Simulation summary

[MACE-MPA-0+D3(BJ) (machine-learned potential)] cubic NaTaO3 in Pm-3m: conventional cell volume = 62.30 Å³, number of formula units Z = 1
[r²SCAN] ScInSe2 in R3m: conventional cell volume (hexagonal axes) = 306.8 Å³, number of formula units Z = 3
[PBEsol] CePtIn3 in I4mm: conventional cell volume (10 atoms) = 234.6 Å³, volume per atom = 23.46 Å³
[PBE] KCrP2O7 in C2: conventional cell volume (22 atoms) = 346.2 Å³
[PBE] LaF3 in P63/m: conventional cell volume = 134.4 Å³, number of formula units Z = 2
[LDA] Li3Sb in P4/mmm: conventional cell volume (Z = 1) = 69.72 Å³
[vdW-DF2] YPtP in P-6m2: conventional cell volume (Z = 1) = 62.36 Å³
[LAK] rock-salt DyAs: conventional cell volume (8 atoms) = 202.6 Å³, volume per atom = 25.33 Å³
[HSE06] Sc3InO6 in P-3m1: conventional cell volume = 124.7 Å³, number of atoms in the cell = 10
[PBEsol] LaAl3 in P63/mmc: conventional cell volume (Z = 2) = 191.8 Å³, volume per atom = 23.97 Å³
[PET-MAD-S 1.6 (machine-learned potential)] B1 CaSe: conventional cell volume = 209.9 Å³, number of formula units Z = 4
[PBEsol] Cu3AgGa5 in I-4m2: conventional cell volume (Z = 2) = 287.9 Å³
[r²SCAN+rVV10] CdZrTeO6 in P312: conventional cell volume (9 atoms) = 117.0 Å³
[SCAN] D019 YAl3 in P63/mmc: conventional cell volume = 156.2 Å³, number of atoms in the cell = 8, volume per atom = 19.52 Å³
[PBEsol] In3AlNAs3 in Cm: conventional cell volume = 368.5 Å³, number of atoms in the cell = 16
[MACE-MPA-0 (machine-learned potential)] Pb6STe5 in P-3m1: conventional cell volume (Z = 1) = 407.9 Å³, volume per atom = 33.99 Å³
[r²SCAN+rVV10] Y2Ni2In in P4/mbm: conventional cell volume (10 atoms) = 196.5 Å³
[PBEsol] LaCN2I in P21/m: conventional cell volume (Z = 2) = 179.4 Å³
[HSE06] Ba2InZrO5F in P4mm: conventional cell volume = 150.7 Å³, number of formula units Z = 1
[PBE+D3(BJ)] SbBr3 in C2/m: conventional cell volume = 541.8 Å³, number of atoms in the cell = 16
[r²SCAN] CsCd4As3 in R-3m: conventional cell volume (hexagonal axes, 24 atoms) = 680.2 Å³, volume per atom = 28.34 Å³
[r²SCAN+U] RbCrF3 in P3121: conventional cell volume (Z = 3) = 228.2 Å³
[HSE06] Y2ScN3 in P-3m1: conventional cell volume = 80.70 Å³, number of atoms in the cell = 6, volume per atom = 13.45 Å³
[MEAM (force field)] Mn2CrCo in Pmm2: conventional cell volume (Z = 1) = 47.31 Å³, volume per atom = 11.83 Å³